DFT results

Crystal; Symmetry; Theory; Remark; Result
trigonal Al2GaIn3P6; P3m1; DFT-PBEsol; -; "unit cell volume 273.7 Å³; number of atoms in the cell 12"
cubic Ag3AsSe4; P-43m; DFT (LDA); -; "unit cell volume 195.4 Å³; number of formula units Z 1"
monoclinic TaMnO4; P2/c; DFT-PBEsol; -; unit cell volume (Z = 2) 129.0 Å³
monoclinic SnHgAg2STe3; Cm; OFR2; -; unit cell volume (Z = 2) 487.1 Å³
Sc5GaN6; C2/m; DFT-PBEsol; -; "unit cell volume (24 atoms) 261.3 Å³; volume per atom 10.89 Å³"
cubic CuPdIrTi; F-43m; DFT-r2SCAN; -; "unit cell volume 223.3 Å³; number of atoms in the cell 16"
trigonal Ga2Cu3Li; P-3m1; DFT-r2SCAN; -; "unit cell volume 76.32 Å³; number of atoms in the cell 6; volume per atom 12.72 Å³"
pyrophanite (TiMnO3); R-3; DFT-PBEsol; not the ground state; "unit cell volume (hexagonal axes, Z = 6) 315.6 Å³; volume per atom 10.52 Å³"
monoclinic SnZrS2Se2; Cm; rVV10; -; "unit cell volume (12 atoms) 306.1 Å³; volume per atom 25.51 Å³"
orthorhombic Nb5B3; Cmcm; DFT-r2SCAN; -; unit cell volume (Z = 20) 2088 Å³
β-pentalithium aluminate; -; rigid-ion Morse (force field); -; "unit cell volume 186.4 Å³; number of formula units Z 2; volume per atom 9.322 Å³"
ScIr2Si4; Pnma; DFT-r2SCAN; -; "unit cell volume (28 atoms) 419.2 Å³; volume per atom 14.97 Å³"
SbHF2; P4/mmm; DFT-PBE; -; unit cell volume (Z = 1) 80.61 Å³
trigonal CNb2; P-3m1; DFT-PBEsol; -; "unit cell volume 41.38 Å³; number of formula units Z 1"
1T-vanadium ditelluride; -; BEEF-vdW; -; "unit cell volume 82.00 Å³; number of atoms in the cell 3"
AgAu5Ga2; I4/mmm; PET-MAD-S 1.6 (machine-learned potential); doubtful: it relaxed to a cell whose proportions differ from the given one's by over 8%; "unit cell volume 280.2 Å³; number of atoms in the cell 16; volume per atom 17.51 Å³"